* Co2Ga2GeO8 (C2/m): r²SCAN+U cell volume V 264.4 Å³, number of formula units Z 2
* orthorhombic Y$_3$AlO$_6$ (Cmc2$_1$): r²SCAN+rVV10 cell volume V 517.6 Å³, number of atoms in the cell 40, volume per atom 12.94 Å³
* trigonal BaMnOsO$_6$ (P312): GGA-PBEsol (remark: doubtful) cell volume V 127.3 Å³, number of formula units Z 1
* Rb2HgO2 (I4/mmm): r²SCAN cell volume V 243.6 Å³, number of atoms in the cell 10
* rhombohedral Zr$_3$N$_2$ (R$\bar{3}$c): GGA-PBE cell volume V (hexagonal axes, Z = 6) 436.0 Å³
* In3GaSb4 (I-42m): HSE cell volume V 535.1 Å³, number of atoms in the cell 16
* monoclinic Li$_2$Mn$_3$O(BO$_3$)$_2$ (Cc): r²SCAN cell volume V (56 atoms) 589.1 Å³
* tetragonal MgZn$_2$Te$_3$ (P$\bar{4}$m2): PET-OMAD-S (machine-learned potential) cell volume V 356.2 Å³, number of atoms in the cell 12, volume per atom 29.68 Å³
* orthorhombic YMn2Si2 (Fmmm, No. 69): MACE-MPA-0 (machine-learned potential) cell volume V (Z = 4) 316.1 Å³
* MnFe2Ni3 (P2/m): MEAM (force field) cell volume V (6 atoms) 69.40 Å³
* Ca3Ag6Sn4Si2 (C2/m): r²SCAN cell volume V 681.4 Å³, number of atoms in the cell 30, volume per atom 22.71 Å³
* tetragonal CaTiO$_2$Se (P4/mmm): LDA cell volume V 75.50 Å³, number of formula units Z 1, volume per atom 15.10 Å³
* monoclinic Cd6SeSTe4 (C2, No. 5): LDA (remark: doubtful: this method may have relaxed the cell to another structure than the given one) cell volume V (24 atoms) 627.3 Å³, volume per atom 26.14 Å³
* hexagonal VPtGa (P6$_3$/mmc): HSE (remark: not the ground state; doubtful) cell volume V (Z = 2) 86.05 Å³
* orthorhombic AlO (Immm): PET-OMat-S (machine-learned potential) cell volume V (8 atoms) 103.9 Å³
* Cs$_2$AgSbCl$_6$ double perovskite (Fm$\bar{3}$m): r²SCAN cell volume V 1223 Å³, number of formula units Z 4, volume per atom 30.58 Å³
* monoclinic Y$_{11}$W$_{12}$SbO$_{48}$ (Cm): r²SCAN+U cell volume V (144 atoms) 1882 Å³
* tetragonal PtHg$_3$Se$_3$Te (P4/mmm): PET-MAD-S 1.6 (machine-learned potential) cell volume V (8 atoms) 186.6 Å³
* cubic K$_2$Ba$_2$S$_3$ (I2$_1$3): r²SCAN cell volume V 852.6 Å³, number of formula units Z 4, volume per atom 30.45 Å³
* trigonal LiVMoCl$_6$ (P312): r²SCAN+U cell volume V 206.9 Å³, number of formula units Z 1, volume per atom 22.99 Å³
* rhombohedral Ti$_2$Nb$_2$C$_3$ (R$\bar{3}$m): HSE cell volume V (hexagonal axes, Z = 3) 248.5 Å³
* orthorhombic Hf$_3$Co$_6$B$_3$Si$_2$Ge (Fmm2): r²SCAN+rVV10 cell volume V (60 atoms) 694.9 Å³
* Sr3As4O12I2 (P-3): r²SCAN+rVV10 cell volume V (21 atoms) 361.6 Å³
* orthorhombic RbLa$_2$CuS$_4$ (Cmcm): r²SCAN cell volume V (32 atoms) 849.3 Å³
* rock salt SnS: PET-MAD-S 1.6 (machine-learned potential) cell volume V (Z = 4) 198.0 Å³
* Pt2AgGa (P4/mmm): SevenNet-l3i5 (machine-learned potential) cell volume V 63.26 Å³, number of atoms in the cell 4
* tetragonal Zn$_2$MnS$_3$ (I$\bar{4}$m2): r²SCAN cell volume V 241.7 Å³, number of formula units Z 2
* tetragonal LaAlGe (I4$_1$md): vdW-DF-cx cell volume V 278.6 Å³, number of formula units Z 4
* rock salt TiC: GGA-PBE cell volume V (Z = 4) 81.36 Å³
* tetragonal Ni$_2$CrSe$_4$ (P$\bar{4}$2m): rev-vdW-DF2 cell volume V 148.0 Å³, number of atoms in the cell 7, volume per atom 21.14 Å³
* orthorhombic TaNi$_2$TeSe (Pnma): r²SCAN+rVV10 cell volume V (Z = 4) 369.4 Å³, volume per atom 18.47 Å³
* hexagonal Sb$_2$O$_3$ (P6$_3$): GGA-PBE cell volume V 563.0 Å³, number of formula units Z 4